Within hybrid DFT (HSE06), Cd2B2O5 (P-1) is found to have a calculated band gap E_g of 4.36 eV.

Within hybrid DFT (HSE06), the (010) surface of PtNi2Cu3 (Cm) (3.9 Å film) is found to have a calculated band gap E_g of 0.00 eV.

Within hybrid DFT (HSE06), Li2YPuO6 (R-3) is found to have a calculated band gap E_g of 3.30 eV.

Within hybrid DFT (HSE06), KAg3Br6 (Cmmm) is found to have a calculated band gap E_g of 0.00 eV.